Calculated properties

Within r2SCAN+rVV10, the Cu(111)/HfSiO₄(100) interface is found to have an interlayer distance at the interface of 1.92 Å.
the Co(0001)/NaCl(110) interface was studied in r2SCAN+rVV10, where its interlayer distance at the interface equals 2.43 Å.
Within r2SCAN+rVV10, Ni(111) on TaSi2(0001) (C40 structure) is found to have an interlayer distance at the interface of 1.93 Å.
Within r2SCAN+rVV10, the Cu(111)/corundum-type Al₂O₃(01−12) interface is found to have an interlayer distance at the interface of 2.10 Å.
Within r2SCAN+rVV10, Cu(001) on SiO2(0001) (quartz structure) is found to have an interlayer distance at the interface of 2.91 Å.
the Zn(0001)/Na₂O(110) interface was studied in r2SCAN+rVV10, where its interlayer distance at the interface equals 2.51 Å.
Within r2SCAN+rVV10, the Re(0001)/rutile-type SiO₂(110) interface is found to have an interlayer distance at the interface of 2.02 Å.
Sb(0001) on CdF2(110) (fluorite structure) was studied in r2SCAN+rVV10, where its interlayer distance at the interface equals 2.48 Å.